DFT results

At the r2SCAN + SOC level, C7H14MnO12 (P-1) shows a MAE of 0.0056 meV per magnetic atom.
According to r2SCAN + SOC, V5Cr4Ga (P4/mmm) has a MAE of -0.016 meV per magnetic atom.